## pyrochlore sodium metaantimonate
DFT-r2SCAN results
unit-cell volume: 1080 Å³
number of atoms in the cell: 80

## LiPtCdGa (space group F-43m)
DFT-PBE results
unit-cell volume: 260.8 Å³
number of atoms in the cell: 16

## Al2S5Te (space group P1)
r²SCAN+rVV10 results
unit-cell volume: 203.3 Å³
number of formula units Z: 1
volume per atom: 25.41 Å³

## LaPt2TiZn (space group I-4m2)
DFT-r2SCAN results
unit-cell volume: 198.4 Å³
number of atoms in the cell: 10

## SnTa2 (space group P63/mmc)
MACE-MPA-0 (machine-learned potential) results
unit-cell volume: 114.0 Å³
number of formula units Z: 2

## I4KNaTl2 (space group P2/m)
DFT-PBEsol results
unit-cell volume: 317.0 Å³
number of formula units Z: 1

## CuSi3Y2 (space group Pmm2)
DFT-r2SCAN results
unit-cell volume: 112.2 Å³
number of formula units Z: 1

## LaCuZn2Si (space group Imm2)
PET-OMAD-S (machine-learned potential) results
unit-cell volume (Z = 2): 176.1 Å³

## Ti3MoCo3Al (space group P-6m2)
DFT-PBEsol results
unit-cell volume: 107.2 Å³
number of formula units Z: 1

## Au2SbTe (space group P-6m2)
DFT-r2SCAN results
unit-cell volume: 97.33 Å³
number of atoms in the cell: 4

## zinc-blende Si0.5Ge0.5 (space group F-43m)
DFT-PBEsol results
unit-cell volume (8 atoms): 171.6 Å³

## MoO3 (space group P21/c)
r²SCAN+rVV10 results
unit-cell volume: 192.5 Å³
number of formula units Z: 4
volume per atom: 12.03 Å³

## elemental tin (space group I41/amd)
rVV10 results
unit-cell volume: 149.4 Å³
number of atoms in the cell: 4

## Co2GeSi (space group P21)
WC results
unit-cell volume: 91.30 Å³
number of formula units Z: 2
volume per atom: 11.41 Å³

## tetragonal strontium zirconium trioxide
DFT-PBEsol results
unit-cell volume: 274.9 Å³
number of formula units Z: 4

## PPbPt3 (space group P4mm)
DFT-r2SCAN results
unit-cell volume (Z = 1): 91.85 Å³

## plumbous fluoride (space group Fm-3m)
MS2 results
unit-cell volume (Z = 4): 205.7 Å³

## Au4CuY (space group R3m)
DFT-PBEsol results
unit-cell volume (hexagonal axes): 319.2 Å³
number of atoms in the cell: 18

## In3P2Sb (space group Imm2)
DFT-r2SCAN results
unit-cell volume: 343.1 Å³
number of atoms in the cell: 12
volume per atom: 28.60 Å³

## CsSbSe2 (space group P21/c)
revPBE+D3 results
unit-cell volume: 562.7 Å³
number of formula units Z: 4

## GeLa6P2Se3 (space group C2/m)
r²SCAN+rVV10 results
unit-cell volume (24 atoms): 683.5 Å³

## AuCl3Cs4 (space group Pm-3m)
MACE-MPA-0 (machine-learned potential) results
unit-cell volume (8 atoms): 356.9 Å³

## Ba2TmNbO6 (space group Fm-3m)
DFT-r2SCAN results
unit-cell volume: 592.0 Å³
number of atoms in the cell: 40
volume per atom: 14.80 Å³

## Hf2AlSi2 (space group Immm)
DFT-HSE06 results
unit-cell volume: 166.8 Å³
number of formula units Z: 2

## ZnSO4 (space group F-43m)
WC results
unit-cell volume (Z = 4): 482.8 Å³

## MnTi2 (space group I4/mmm)
DFT-r2SCAN results
unit-cell volume (6 atoms): 88.38 Å³

## Zr2AgAl (space group I4/mmm)
TM results
unit-cell volume (8 atoms): 154.2 Å³

## ordered Cd0.25Hg0.75Te (space group P-43m)
DFT-PBEsol results
unit-cell volume (8 atoms): 277.7 Å³

## Ca12IrPb4 (space group Im-3m)
DFT-r2SCAN results
unit-cell volume (Z = 2): 1092 Å³

## O8Sb3Ta (space group Pc)
r²SCAN+rVV10 results
unit-cell volume (24 atoms): 315.1 Å³
volume per atom: 13.13 Å³

## CuF6GaK (space group P-421m)
r²SCAN+rVV10 results
unit-cell volume: 240.8 Å³
number of atoms in the cell: 18

## Ge2Ru (space group C2/m)
PET-MAD-S 1.6 (machine-learned potential) results
unit-cell volume: 186.3 Å³
number of formula units Z: 4